{"compound": "IrCaSiO₆", "space_group": "P3̄1c, No. 163", "method": "r2SCAN and HSE06", "ε(0)": 13.7}
{"compound": "NiSi2 on Si(001), with segregated O", "method": "r2SCAN with HSE06 band edges", "remark": "this method failed its lab check", "n-type SBH [eV]": 0.30, "p-type SBH [eV]": 0.82}
{"compound": "Nb4NiSi", "space_group": "I422", "method": "DFT (r2SCAN)", "interband part of Im ε(ω) at a photon energy of 0.5 eV": 104, "interband part of Im ε(ω) at a photon energy of 0.75 eV": 58, "interband part of Im ε(ω) at a photon energy of 1 eV": 48, "interband part of Im ε(ω) at a photon energy of 1.25 eV": 38, "interband part of Im ε(ω) at a photon energy of 1.5 eV": 30, "interband part of Im ε(ω) at a photon energy of 2 eV": 22}
{"compound": "AuPdMo", "space_group": "I4mm, No. 107", "method": "DFT (r2SCAN)", "total DOS at the Fermi energy calculated with SOC [per eV per atom]": 0.67}
{"compound": "ZnPt₄La₂Ge₃", "space_group": "P4̄m2, No. 115", "method": "DFT (r2SCAN)", "reflectance at 450 nm [%]": 42, "reflectance at 550 nm [%]": 44, "reflectance at 633 nm [%]": 48, "reflectance at 650 nm [%]": 48}
{"compound": "PtCo", "system": "(001)-cut slab, ca. 7 Å thick", "method": "DFT (LDA)", "magnetic moment [μB/atom]": 1.01}
{"compound": "SnPbZn₂Cs₄", "space_group": "Amm2, No. 38", "method": "hybrid DFT (HSE06)", "calculated band gap [eV]": 0.90}
{"compound": "C₁₀H₆F₆N₂O₂", "space_group": "P1̄, No. 2", "method": "HSE06+D3(BJ)", "calculated Eg^dir [eV]": 4.330}